{"compound": "AgMnO4", "space_group": "P21/c", "method": "r2SCAN with spin–orbit coupling", "remark": "The undoped crystal's own electrons and holes change the coefficient by 10 μV/K or more up to 10¹⁸ per cm³ at 600 K and up to 10²⁰ at 900 K, and the second set's often at heavier doping and lower temperature too. Those values hang on the gap, and on giving electrons and holes the same relaxation time. r2SCAN usually makes a gap too narrow. HSE06 gives these bands a gap of 1.41 eV", "undoped conductivity over relaxation time (600 K) [×10¹⁸ per Ω m s]": 0.011, "undoped conductivity over relaxation time (900 K) [×10¹⁸ per Ω m s]": 0.17}
{"compound": "cubic BaTe(100) with a tetragonal Ag2BaGeS4(001) overlayer", "method": "r2SCAN+rVV10 with HSE06 band edges", "valence offset (film less substrate) [eV]": 0.37, "conduction offset (film less substrate) [eV]": -0.05}
{"compound": "rhombohedral CdZn4Se5", "space_group": "No. 160", "method": "r²SCAN", "remark": "signs depend on the cell's orientation", "electrons' part of the Pockels coefficient (r33) [pm/V]": -3.15, "electrons' part of the Pockels coefficient (r22) [pm/V]": 1.93, "electrons' part of the Pockels coefficient (r51) [pm/V]": 1.28, "electrons' part of the Pockels coefficient (r13) [pm/V]": 1.30}
{"compound": "GeTe", "space_group": "R3m", "system": "(0001) surface", "method": "r2SCAN+rVV10", "surface energy [J/m2]": 0.08}